At the DFT (r2SCAN) level, MgTi<sub>2</sub>Pd<sub>8</sub> (C2/m) shows an imaginary part of the interband dielectric function at 0.5 eV of 74, an imaginary part of the interband dielectric function at 0.75 eV of 50, an imaginary part of the interband dielectric function at 1 eV of 41, an imaginary part of the interband dielectric function at 1.25 eV of 36, an imaginary part of the interband dielectric function at 1.5 eV of 32 and an imaginary part of the interband dielectric function at 2 eV of 28.
According to DFT (r2SCAN), Ba<sub>3</sub>Cu<sub>2</sub> (P4/mbm) has a visible light transmittance of a 10 nm film of 39 %, a spectral extent of optical hyperbolicity of 0.00 eV and an average interband dielectric loss factor ε″ over the 800–2500 nm band of 34.
According to DFT (r2SCAN), Sr3MgV2O9 (P-3m1) has a rigidity modulus of 97.6 GPa, an elastic modulus of 241 GPa, a Poisson's ratio ν of 0.23, a ρ of 5.09 g/cm3, an inverse volume compressibility of 151 GPa and a universal anisotropy of 0.10.
According to DFT (r2SCAN), Sc<sub>5</sub>Pd<sub>2</sub>Bi (I4/mcm) has a bulk resistivity times mean free path along the axis where the product is largest of 43.5 ×10⁻¹⁶ Ω m².
At the Meep, on r²SCAN+rVV10 with the gap of HSE06 level, WTeSe (P6<sub>3</sub>mc) shows a wire-grid PER at 365 nm of 38.5 dB and a pass-axis transmittance of the wire grid at 365 nm of 60 %.
At the DFT (r2SCAN) level, Sc<sub>3</sub>Ni<sub>2</sub>Rh (P4/mmm) shows a Sc 3d orbital occupancy per atom of 1.9, a centroid of the occupied Sc 3d PDOS (E<sub>F</sub> = 0) of -2.36 eV, a Ni 3d orbital occupancy per atom of 8.9, a centroid of the occupied Ni 3d PDOS (E<sub>F</sub> = 0) of -2.10 eV, a Rh 4d orbital occupancy per atom of 8.4 and a centroid of the occupied Rh 4d PDOS (E<sub>F</sub> = 0) of -2.92 eV.
According to hybrid DFT (HSE06), Fe<sub>i</sub> in zinc-blende ZnTe has a ZPL of the conduction-band-to-defect transition (initial charge state +2) of 1.99 eV, a Franck–Condon shift for electron capture at charge +2 of 0.16 eV, a ⟨ħω⟩ (e⁻ capture, initial q = +2) of 20 meV and a PL peak position for radiative electron capture by the +2 charge state of 1.83 eV.
At the DFT (r2SCAN) level, Sc<sub>5</sub>MgPd<sub>6</sub> (Immm) shows a perceptual lightness L* of 70, a CIELAB a* of 8, a CIELAB b* (+ yellow, − blue) of 14 and a CIELAB chroma C* of 16.